Computed values

At the DFT (r2SCAN) level, Ag₂CuPd₆ (No. 12) shows an elastic constant C11 of 223 GPa, an elastic constant C12 of 141 GPa, an elastic constant C13 of 114 GPa, an elastic constant C22 of 197 GPa, an elastic constant C23 of 143 GPa and an elastic constant C33 of 215 GPa.